DFT results

Within DFT (r2SCAN), the Te(3d) photoemission peak of stannite-type Cu2HgSiTe4 (reference: NiTe2, in space group 164) is found to have an electron binding energy with the valence band edge Ev taken as zero of 573.01 eV, a core-level ΔEb of 0.39 eV, an initial-state core-level shift of -0.34 eV and a final-state relaxation component of ΔBE of 0.73 eV.
Within GFN1-xTB (tight binding), Al6As5P in #115 is found to have a C44 of 39.47 GPa, a VRH Poisson's ratio of 0.311, an empirical-model Hv of 4.424 GPa, a polycrystalline longitudinal sound velocity of 5.422 km s⁻¹, a transverse acoustic velocity vT in polycrystalline form of 2.839 km s⁻¹ and a Debye temperature ΘD from the average sound velocity of 339.5 K.
Within r2SCAN + SOC, valence-band holes in AgO2Y in #194 is found to have a thermoelectric power at room temperature and a carrier density of 1e+18 cm⁻³ of 798 uV/K, a thermoelectric power at room temperature and a carrier density of 1e+19 cm⁻³ of 599 uV/K, a thermoelectric power at room temperature and a carrier density of 1e+20 cm⁻³ of 401 uV/K and a thermoelectric power at room temperature and a carrier density of 1e+21 cm⁻³ of 203 uV/K.
Within DD-RSH-CAM, a N monovacancy (V(N)) in AlCa3N3 in #14 (at (0.34, 0.07, 0.68) on a 4e lattice site) is found to have a transition level ε(+3/+2) measured from the VBM of 0.71 eV, a transition level ε(+3/+2) measured down from the CBM of 3.33 eV, a transition level ε(+2/+1) measured from the VBM of 1.53 eV, a transition level ε(+2/+1) measured down from the CBM of 2.50 eV, a transition level ε(+1/0) measured from the VBM of 3.63 eV and a transition level ε(+1/0) measured down from the CBM of 0.41 eV.
I7TeY3 in #156 was studied in r2SCAN+rVV10, where its mn* parallel to the (001) plane equals 0.86 mₑ.
Sr5(PO4)3Cl in P63/m was studied in DFT (r2SCAN), where its calculated bandgap equals 5.9 eV.
Within r2SCAN+rVV10, GaMgTe3 in #11 is found to have an electric field gradient (EFG) Vzz at magnesium nuclei of -0.82 ×10²¹ V/m², an EFG asymmetry parameter η at the Mg site of 0.43, a Mg NQCC (absolute value) of 3.96 MHz, a highest-frequency Mg NQR line of 1.15 MHz, an electric field gradient (EFG) Vzz at gallium nuclei of -3.78 ×10²¹ V/m² and an EFG asymmetry parameter η at the Ga site of 0.01.
Within r2SCAN+rVV10 with HSE06 band edges, Im-3m Fe(100) on Fm-3m NaI(100) (remark: this method failed a lab check: a barrier's change between two metals on one substrate) is found to have a φBn of 1.27 eV and a φBp of 3.20 eV.
Within DFT (PBEsol), a Sb-on-C substitution (Sb(C)) in magnesium cyanamide in #166 (sublattice concentration 1/8) is found to have a net spin magnetic moment per cell of 1 μB and a maximum site-projected spin moment of 0.217 μB.
BIr2MgNi in #123 was studied in DFT (r2SCAN), where its 400–700 nm absorption cross section per volume of a sphere in water in the small-particle limit equals 14 μm²/μm³ and its 700–1350 nm absorption cross section per volume of a sphere in water in the small-particle limit equals 4.8 μm²/μm³.
Within PET-OMat-S (machine-learned potential), Hg2S5Zn3 in #160 is found to have a lowest optical-branch frequency at the BZ center (negative for an imaginary mode) of 24.95 cm⁻¹.
GaLaO8P2 in #147 was studied in DFT (r2SCAN), where its electric field gradient (EFG) Vzz at lanthanum nuclei equals -8.46 ×10²¹ V/m², its EFG asymmetry parameter η at the La site equals 0.00, its La NQCC (absolute value) equals 42.1 MHz, its highest-frequency La NQR line equals 9.03 MHz, its electric field gradient (EFG) Vzz at gallium nuclei equals -1.87 ×10²¹ V/m² and its EFG asymmetry parameter η at the Ga site equals 0.00.
Within r2SCAN+U, BCoO3 in #2 is found to have a shortest B–O bond length of 1.36 angstrom and a shortest Co–O bond length of 1.76 angstrom.
Ca2TiO4 in Fddd (at 300 K) was studied in DFT (r2SCAN), where its 3rd-order/2nd-order force ratio in percent for thermal displacements with classical statistics equals 16, its % of heat-carrying phonon scattering from 4ph processes equals 6 and its percentage contribution of tunneling to thermal conductivity equals 11.
Within hybrid DFT (HSE06), NbRuV in #107 is found to have a compression modulus of 250 GPa.
In(101) on a K-terminated KMgF3(001) substrate was studied in r2SCAN+rVV10 (remark: this method failed a lab check: a work of adhesion's change between two substrates), where its ideal work of separation equals 0.23 J/m², its work of adhesion (capped at twice the metal surface energy) equals 0.23 J/m² and its θc equals 124 degrees.